Compound	Space group	Case	Theory	Remark	Result
HfO2	Pca21	La on Hf's site next to Ta on Hf's site	hybrid DFT (HSE06)	-	metastable transition level ε(2−/−) measured from the VBM 5.29 eV; metastable transition level ε(2−/−) measured down from the CBM 0.79 eV; metastable transition level ε(3−/2−) measured from the VBM 5.23 eV; metastable transition level ε(3−/2−) measured down from the CBM 0.85 eV
bixbyite indium oxide	-	complex of a carbon dopant on an oxygen site and a silicon dopant on an indium site	hybrid DFT (HSE06)	the host may rearrange around C_O–Si_In(+7); C_O–Si_In(+7) may not be converged	metastable transition level ε(6+/7+) measured from the VBM 1.36 eV; metastable transition level ε(6+/7+) measured down from the CBM 1.25 eV
corundum (alumina)	-	complex of a silicon dopant on an aluminum site and a vacancy on the oxygen sublattice	DFT (r2SCAN)	Si_Al–v_O can rearrange into a lower defect	metastable transition level ε(0/+) measured from the VBM 5.68 eV; metastable transition level ε(−/0) measured from the VBM 5.38 eV